Crystal; Symmetry; Method; Result
Cs3RbTe4; Pm; r2SCAN meta-GGA; "unit cell volume 357.7 Å³; number of formula units Z 1; volume per atom 44.71 Å³"
ordered In0.25Ga0.75As; Amm2; PBE+D3; "unit cell volume (16 atoms) 397.8 Å³; volume per atom 24.86 Å³"
SrPdZnAl2; I4mm; DFT (PBEsol); unit cell volume (Z = 2) 199.6 Å³
Sn4FeAl2O; P-3m1; SevenNet-l3i5 (machine-learned potential); "unit cell volume 154.7 Å³; number of formula units Z 1"
Sr2Pd2Sb; C2/c; r²SCAN+rVV10; unit cell volume (Z = 4) 493.8 Å³
RuIrGe2; P4/mmm; r²SCAN-L; volume of the conventional unit cell (Z = 1) 57.53 Å³
BaCaAuGa; R3m; DFT (PBEsol); unit cell volume (hexagonal axes, 12 atoms) 392.3 Å³
YScZn2; P4/mmm; r2SCAN meta-GGA; "volume of the unit cell 82.52 Å³; number of formula units Z 1; volume per atom 20.63 Å³"
CsFeO(SO4); P21; r2SCAN meta-GGA; "cell volume 304.2 Å³; number of formula units Z 2"
MgBiS2I; C2/m; DFT-LDA; volume of the unit cell (Z = 4) 493.7 Å³
NaMnTe2; P312; r2SCAN meta-GGA; conventional cell volume (12 atoms) 322.8 Å³
Pb2ZrSnO6; P4mm; DFT (PBE); "volume of the unit cell 145.9 Å³; number of atoms in the cell 10"